First-principles data

| Compound | Space group | Method | Mean bond length between the Mg site and its 4 nearest neighbours [angstrom] |
|---|---|---|---|
| Mg2Zn2TeS3 | Cm | r2SCAN | 2.525 |